DFT results

hexagonal Sc3In in P63/mmc was studied in BLYP, where its conventional cell volume (Z = 2) equals 191.2 Å³.
Within r2SCAN, Li2Y2FeS5 in P2_1/m, no. 11 is found to have a conventional cell volume of 816.0 Å³ and a number of atoms in the cell of 40.
Within PET-OMAD-S (machine-learned potential), ZnCd2Se3 in P3m1, no. 156 is found to have a volume of the unit cell of 314.1 Å³, a number of formula units Z of 2 and a volume per atom of 26.17 Å³.
Within r2SCAN, Sc4AlCu3 in Im-3m is found to have a cell volume of 283.0 Å³ and a number of atoms in the cell of 16.
Within PET-OMAD-S+D3(BJ) (machine-learned potential), Ruddlesden-Popper Ba2ZrO4 is found to have a unit cell volume (Z = 2) of 227.9 Å³.
Within r2SCAN+U, Sr3VO5 in Pnma, no. 62 is found to have a conventional cell volume (Z = 4) of 543.6 Å³.
Within PBEsol, CaY2Pt3 in P4/mmm, no. 123 is found to have a conventional cell volume of 123.6 Å³ and a number of atoms in the cell of 6.
Within PET-MAD-S 1.6 (machine-learned potential), Hg2SSe in P3m1 is found to have a unit cell volume of 223.6 Å³ and a number of formula units Z of 2.
SrScNi2Ga2 in P-3m1 was studied in HSE06, where its unit-cell volume equals 116.1 Å³ and its number of atoms in the cell equals 6.
Within r2SCAN+D3(BJ), Sb2SSe2 in P-3m1, no. 164 is found to have a cell volume of 132.0 Å³, a number of atoms in the cell of 5 and a volume per atom of 26.41 Å³.
Within PBEsol, Mg3TeS2 in Cmc2_1, no. 36 is found to have a conventional cell volume (Z = 4) of 614.5 Å³.
Sr4ZnN in C2/m, no. 12 was studied in r2SCAN+rVV10, where its unit cell volume (24 atoms) equals 845.0 Å³ and its volume per atom equals 35.21 Å³.